Calculated properties

ScCu2GaO4 (P-3m1)
functional: LDA
cell volume V: 91.90 Å³
number of formula units Z: 1

tin(II) iodide (SnI2) (R-3m)
functional: LDA
cell volume V (hexagonal axes, Z = 3): 342.3 Å³

delta-hafnium nitride
functional: GGA-PBE
unit cell volume (Z = 4): 94.08 Å³
volume per atom: 11.76 Å³

GaPHCl (P-3m1)
functional: HSE06+D3
unit cell volume: 161.8 Å³
number of formula units Z: 2

KYbIn5 (P4/mmm)
functional: r²SCAN
unit-cell volume (Z = 1): 221.1 Å³

Hf4PbGe (I422)
functional: optB88-vdW
unit cell volume (Z = 2): 256.3 Å³

La2Rh3Ge (R-3m)
functional: vdW-DF2
unit-cell volume (hexagonal axes): 382.9 Å³
number of atoms in the cell: 18
volume per atom: 21.27 Å³

RbInO2 (R-3m)
functional: r²SCAN
unit cell volume (hexagonal axes): 186.1 Å³
number of formula units Z: 3

Ir5Ga (Cmmm)
functional: r²SCAN
volume of the unit cell: 170.8 Å³
number of formula units Z: 2

Mn4GaAl (Cmmm)
functional: GGA-PBEsol
unit cell volume: 135.0 Å³
number of formula units Z: 2
volume per atom: 11.25 Å³

Mn2InGe (I4mm)
functional: r²SCAN
unit cell volume: 143.4 Å³
number of formula units Z: 2

Ti5Fe4Rh (P4/mmm)
functional: optB88-vdW
volume of the unit cell (10 atoms): 132.7 Å³

C18H48Ge4Si (R3)
functional: r²SCAN+rVV10
cell volume (hexagonal axes, 213 atoms): 1913 Å³

CdBeS2 (I-42d)
functional: HSE
cell volume: 303.7 Å³
number of atoms in the cell: 16

Ge2SnSSe2 (Imm2)
functional: optB88-vdW
volume of the conventional unit cell: 292.6 Å³
number of atoms in the cell: 12

La2Fe2Ag (Cmmm)
functional: GGA-PBEsol
volume of the unit cell (Z = 2): 210.5 Å³